Computed values

Task: estimate the r2SCAN meta-GGA result for Al4SiC4 (P63mc) (+3% uniaxial strain along [1-100], other dimensions held).
Answer: lowest ω_opt(Γ) (< 0 if imaginary) 84.20 cm^-1